With PET-MAD-S 1.6 (machine-learned potential), we obtain for CaCN2 (R-3m) a unit cell volume (hexagonal axes, Z = 3) of 175.9 Å³.

Calculations on TaMn2 (P63/mmc) with SCAN yield a unit-cell volume (12 atoms) of 166.4 Å³.

With rev-vdW-DF2, we obtain for NS2 (Im-3, cubic) a unit-cell volume of 727.3 Å³ and a number of formula units Z of 12.

Calculations on HgZn3Te4 (P3m1, trigonal) with PET-OMAD-S (machine-learned potential) yield a volume of the unit cell (8 atoms) of 236.9 Å³.

Calculations on Pt3Cu2 (R-3m, rhombohedral) with DFT-PBEsol yield a unit cell volume (hexagonal axes, Z = 3) of 206.0 Å³.

Calculations on Mo3Sb2 (R-3m) with DFT (r2SCAN) yield a unit cell volume (hexagonal axes) of 588.2 Å³ and a number of formula units Z of 6.

Calculations on SrGa2S4 (Fddd) with r2SCANh yield a unit cell volume (Z = 32) of 5293 Å³.

Calculations on Li3CoC4 (Immm, orthorhombic) with r2SCAN+rVV10 yield a unit cell volume of 158.1 Å³, a number of atoms in the cell of 16 and a volume per atom of 9.880 Å³.

Calculations on Ba2Cu2CoO2S2 (I4/mmm, tetragonal) with PET-OMat-S (machine-learned potential) (remark: doubtful: it relaxed to a cell whose proportions differ from the given one's by over 8%) yield a conventional cell volume of 319.2 Å³ and a number of atoms in the cell of 18.

With HSEsol, we obtain for Zr2Ir3Cd2 (R-3m, rhombohedral) a cell volume V (hexagonal axes) of 384.1 Å³ and a number of atoms in the cell of 21.

With r2SCAN+rVV10, we obtain for Ga2C4N4(N2)(CN2)2 (Cmcm, orthorhombic) a unit cell volume of 869.8 Å³ and a number of atoms in the cell of 72.

Calculations on TiWInC (P63mc, hexagonal) with SevenNet-0 (machine-learned potential) yield a unit cell volume of 118.8 Å³ and a number of atoms in the cell of 8.

Calculations on LaIn2N3 (P-3m1, trigonal) with PET-OMat-S (machine-learned potential) yield a unit cell volume (6 atoms) of 88.69 Å³ and a volume per atom of 14.78 Å³.

Calculations on NbAtCl3 (Immm, orthorhombic) with r2SCAN+rVV10 yield a volume of the unit cell (Z = 4) of 581.8 Å³.

With DFT (LDA), we obtain for CsAgBr2 (P4/mmm) a unit-cell volume (4 atoms) of 132.6 Å³.

With DFT-PBEsol, we obtain for NbAu2 (P6/mmm) a unit cell volume (3 atoms) of 50.41 Å³.